Q: What does r2SCAN meta-GGA give for Y3Co2Ge4 (space group C2/m, no. 12)?
A: The unit-cell volume is 352.3 Å³ and the number of formula units Z is 2.